Computed values

In$_5$ZnMg$_6$ (space group P2/m) was studied in r²SCAN, where its calculated band gap equals 0.00 eV.
amorphous Zn36Ga33W17In14 oxide was studied in r2SCAN+rVV10 (remark: a learned potential made the glass), where its c$_v$ (harmonic, 100 K) equals 0.193 J/(g K), its c$_v$ (harmonic, 150 K) equals 0.272 J/(g K), its c$_v$ (harmonic, 200 K) equals 0.331 J/(g K), its c$_v$ (harmonic, 250 K) equals 0.376 J/(g K), its c$_v$ (harmonic, 300 K) equals 0.410 J/(g K) and its c$_v$ (harmonic, 400 K) equals 0.454 J/(g K).
Cu2InAlTe4 (space group I-4) was studied in HSE06 with spin–orbit coupling, where its intrinsic σ/τ along the a axis at 900 K equals 0.0015 ×10¹⁸ per Ω m s and its intrinsic c-axis conductivity per unit relaxation time (σ$_c$/τ) at T = 900 K equals 0.0012 ×10¹⁸ per Ω m s.
Ag$_2$K$_3$CsSb$_2$ (space group Pm) was studied in r2SCAN+rVV10 shifted to the HSE06 gap, where its refractive index in the long-wavelength limit equals 2.64, its high-frequency dielectric constant equals 6.97, its refractive index n (λ = 589 nm) equals 3.49, its zero-frequency electronic birefringence Δn(0) equals 0.445, its 589 nm birefringence equals 1.029 and its direct absorption edge (α = 1 μm⁻¹) equals 2.02 eV.
Within r2SCAN+rVV10, C$_{18}$H$_{20}$ (space group P-1) is found to have a calculated band gap of 4.28 eV.
AlGa$_2$Co$_6$ (space group C2/m) was studied in HSE, where its density of states within about 0.2 eV of the Fermi energy equals 0.230 states/eV per atom, its DOS spin polarization near E$_F$ equals -16.91 % and its maximum spin magnetic moment on a single atom equals 1.817 Bohr magnetons.
Li$_5$NCl$_2$ (space group R-3m) was studied in r²SCAN, where its conduction-band effective mass equals 0.48 m_0.
BiLa$_2$Tl$_3$S$_6$ (space group C2/m) was studied in r2SCAN+rVV10, where its B$_0$ equals 47 GPa.